Computed values

| formula | space group | functional | energy relative to the zinc blende structure [meV/atom] |
|---|---|---|---|
| zinc sulfide (ZnS) | P6<sub>3</sub>/mmc | GGA-PBEsol | 293.8 |
| 6H-SiC | P63mc | EDIP (force field) | 0.00 |